First-principles data

compound & symmetry & method & result \\
\hline
ZrY$_{3}$O$_{6}$ & P2$_{1}$/m & r2SCAN & volume of the conventional unit cell (Z = 2) 264.4 Å³; volume per atom 13.22 Å³ \\
Ta$_{2}$SiC & P6$_{3}$/mmc & PBEsol & volume of the conventional unit cell 108.6 Å³; number of formula units Z 2 \\
GeSi3 & Pmmn & AM05 & volume of the conventional unit cell (8 atoms) 165.3 Å³; volume per atom 20.66 Å³ \\
In$_{2}$ScNaF$_{6}$ & Fm-3m & r2SCAN & volume of the conventional unit cell 630.0 Å³; number of formula units Z 4 \\
Pt$_{3}$Ta & P2$_{1}$/m & r2SCAN & volume of the conventional unit cell (16 atoms) 249.4 Å³; volume per atom 15.59 Å³ \\
PbTa$_{3}$S$_{6}$ & P6$_{3}$/mcm & LDA & volume of the conventional unit cell (20 atoms) 412.7 Å³ \\
PdF2-type NiF$_{2}$ & Pa-3 & PET-OMat-S (machine-learned potential) & volume of the conventional unit cell 126.3 Å³; number of atoms in the cell 12 \\
Sc2Mg2O & Fd-3m & r²SCAN+rVV10 & volume of the conventional unit cell (40 atoms) 828.0 Å³ \\
antifluorite Li$_{2}$O & - & PBEsol+D3 & volume of the conventional unit cell 94.44 Å³; number of atoms in the cell 12 \\
γ-TiH & P4$_{2}$/mmc & PBEsol & volume of the conventional unit cell (Z = 2) 38.72 Å³; volume per atom 9.679 Å³ \\
GaN & - & PET-OMat-S (machine-learned potential) & volume of the conventional unit cell (4 atoms) 47.02 Å³; volume per atom 11.75 Å³ \\
KZn(BH4)3 & R3 & r2SCAN & volume of the conventional unit cell (hexagonal axes, Z = 3) 583.9 Å³ \\
BiTi$_{2}$LaO$_{6}$ & R32 & PBEsol & volume of the conventional unit cell (hexagonal axes) 359.8 Å³; number of formula units Z 3 \\
ZnAlAsS & R3m & HSE06 & volume of the conventional unit cell (hexagonal axes, Z = 3) 258.0 Å³ \\
PdS$_{2}$ & P6$_{3}$/mmc & PBE+D3(BJ) & volume of the conventional unit cell 120.9 Å³; number of formula units Z 2; volume per atom 20.14 Å³ \\
Ge4Se3S & Pmn21 & r²SCANh & volume of the conventional unit cell 370.9 Å³; number of atoms in the cell 16 \\
Li$_{2}$Na$_{2}$TeSe$_{3}$ & P3m1 & PET-MAD-S 1.6 (machine-learned potential) & volume of the conventional unit cell 189.6 Å³; number of formula units Z 1 \\
InZrLu$_{2}$O & P4/mmm & PBEsol & volume of the conventional unit cell (5 atoms) 94.03 Å³ \\
MoSnS$_{2}$Te$_{2}$ & P-6m2 & r²SCAN+rVV10 & volume of the conventional unit cell (Z = 1) 143.8 Å³ \\
Zn$_{2}$HgCdS$_{4}$ & R3m & r2SCAN & volume of the conventional unit cell (hexagonal axes) 540.2 Å³; number of formula units Z 3; volume per atom 22.51 Å³ \\
TlLuSe$_{2}$ & R-3m & PET-OMat-S (machine-learned potential) & volume of the conventional unit cell (hexagonal axes) 341.5 Å³; number of formula units Z 3 \\
Al$_{3}$Hf$_{3}$C$_{5}$ & P6$_{3}$/mmc & r2SCAN & volume of the conventional unit cell 261.1 Å³; number of atoms in the cell 22 \\
CaInI3 & Cmcm & HSEsol & volume of the conventional unit cell 764.4 Å³; number of atoms in the cell 20; volume per atom 38.22 Å³ \\
LaAuZn2Ge & I4mm & vdW-DF-C09 & volume of the conventional unit cell 197.2 Å³; number of atoms in the cell 10; volume per atom 19.72 Å³ \\